DFT results

Q: What does r2SCAN give for B2 TiRu?
A: The cell volume V (Z = 1) is 28.95 Å³.

Task: estimate the MS-PBEl result for Ge2Sn2S3Se (R3m).
Answer: unit-cell volume (hexagonal axes) 564.6 Å³, number of atoms in the cell 24 and volume per atom 23.52 Å³

Q: What does PET-MAD-S 1.6 (machine-learned potential) give for Mg17La2 (P63/mmc)?
A: The cell volume V (38 atoms) is 929.0 Å³ and the volume per atom is 24.45 Å³.

Q: What does r2SCAN give for Pt4SiGe3 (I4mm)?
A: The cell volume V is 250.9 Å³, the number of atoms in the cell is 16 and the volume per atom is 15.68 Å³.

Task: estimate the PBEsol result for BaMg5Au2 (Immm).
Answer: unit-cell volume (16 atoms) 386.5 Å³

Q: What does PBEsol give for Sr2Cu3AgTe4 (C222)?
A: The unit-cell volume (Z = 2) is 484.1 Å³.

Task: estimate the r2SCAN+rVV10 result for KSbBr4 (C2/c).
Answer: conventional cell volume (Z = 4) 823.9 Å³ and volume per atom 34.33 Å³

Q: What does r2SCAN give for RhZnGe (P4/nmm)?
A: The unit cell volume (6 atoms) is 88.68 Å³.

Task: estimate the r2SCAN result for Ba2AgGe3 (Fmmm).
Answer: conventional cell volume (Z = 8) 1349 Å³

Q: What does r2SCAN+SOC give for bcc elemental antimony?
A: The unit cell volume (2 atoms) is 53.86 Å³ and the volume per atom is 26.93 Å³.

Task: estimate the r2SCAN result for Y3Pd5Si (Imma).
Answer: conventional cell volume (36 atoms) 684.4 Å³

Task: estimate the vdW-DF3-opt2 result for MgAl2SbAsSe4 (P3m1).
Answer: cell volume V (9 atoms) 230.2 Å³

Task: estimate the r2SCAN+U result for PuS2O9 (P-1).
Answer: unit cell volume (24 atoms) 338.4 Å³

Q: What does r2SCAN give for HfSiCSn (R3m)?
A: The conventional cell volume (hexagonal axes, Z = 3) is 225.4 Å³.

Task: estimate the Stillinger-Weber (force field) result for ZnCd2Hg3S3Te3 (Cm).
Answer: cell volume V (Z = 2) 678.9 Å³ and volume per atom 28.29 Å³

Q: What does PBEsol give for Sc3CoCu2Al3 (P-62m)?
A: The volume of the unit cell is 143.6 Å³, the number of formula units Z is 1 and the volume per atom is 15.96 Å³.